- Cr2LiO4 (Pmc21, no. 26), transition: Curie: r²SCAN+U linear response linear-response mean-field estimate of the Curie point 627 K, Weiss constant θ from linear-response J_ij 624 K, spin-wave bandwidth (linear response) 229 meV